| compound | space group | functional | remark | energy of mixing from Sr2V2O7 and Ba2V2O7 in the C2/m structure [meV/atom] |
|---|---|---|---|---|
| BaSrV2O7 | C2 | vdW-DF-C09 | doubtful: the cell and its end members may not have kept one structure | -2.182 |